Simulation summary

Crystal, Space group, Method, Result
TiSn3O8, P3m1, MACE-MPA-0 (machine-learned potential), unit-cell volume 344.5 Å³; number of formula units Z 1
Co6In2CN, Fm-3m, r²SCAN, unit-cell volume 449.9 Å³; number of atoms in the cell 40